Si3N4 (β, P63/m, 14 atoms per cell) | measured | cell volume V 145.6 Å³, or 10.40 Å³ per atom